| Crystal | Symmetry | Case | Theory | Calculated direct gap E_g,dir [eV] | Strain energy [meV per atom] | Average in-plane normal stress (+ tensile, − compressive) [GPa] |
|---|---|---|---|---|---|---|
| Mg₆GeO₈ | Fm3̄m, no. 225 | +1.6% biaxial (001) strain at constant perpendicular cell length | HSE06 | 5.982 | 5.121 | 5.331 |